| Compound | Space group | Case | Functional | Remark | Result |
|---|---|---|---|---|---|
| Ba6Sn2NS | Fm-3m | - | r²SCAN+rVV10 | - | ε_2^inter(3 eV) 8.9; ε_2^inter(5 eV) 3.3 |
| BaAu3In3 | Pmmn | - | DFT (r2SCAN) | - | PDOS(E_F) of barium 5d orbitals per eV per atom of Ba 0.43; PDOS(E_F) of gold 5d orbitals per eV per atom of Au 0.077; PDOS(E_F) of indium 5s orbitals per eV per atom of In 0.088; PDOS(E_F) of indium 5p orbitals per eV per atom of In 0.45 |
| VFeO3 | R-3c | random alloy | r²SCAN+U | - | volume per atom 10 Å³/atom |
| Ba8Ta7O24 | P3m1 | - | DFT (r2SCAN) | - | D_calc 8.10 g/cm^3; decomposition energy ΔE_d (compound minus competing phases) 46 meV atom⁻¹; cohesive energy E_c 6.81 eV atom⁻¹; total DOS at the Fermi energy 0.12 per eV per atom |
| Y3Mg2CrS8 | R-3m | - | DFT (r2SCAN) | - | zz component of the Y electric-field-gradient tensor in its principal axis system 2.86 ×10²¹ V/m²; Y quadrupolar asymmetry parameter η_Q 0.39; zz component of the Mg electric-field-gradient tensor in its principal axis system 0.058 ×10²¹ V/m²; Mg quadrupolar asymmetry parameter η_Q 0.03; absolute value of eQV_zz/h at the magnesium nucleus 0.278 MHz; highest Mg NQR frequency 0.083 MHz |
| Pd5InP | P4/mmm | - | phonons alone in r²SCAN, at 300 K | - | electronic mean free path ℓ at T = 300 K from r²SCAN, with any spin–orbit coupling correction included 26.3 nm; electron-phonon resistivity ρ_e-ph at T = 300 K 12.58 uOhm cm |
| TiNiZn | Cmcm | - | DFT (r2SCAN) | metallic, and in good metals electrons carry most of the heat | ratio of bulk to shear moduli (K/G) 2.83; longitudinal sound velocity 5.66 km/s; S-wave velocity V_S 2.78 km/s; mean sound velocity v_m 3.12 km/s; θ_D 391 K; κ_ph,min 1.1 W/mK |
| NaMgAlIrO6 | R3 | - | r²SCAN+rVV10 | the magnetic order is undecided | maximum local moment m_max 1.04 μ_B; magnetic polarization J 0.00 T |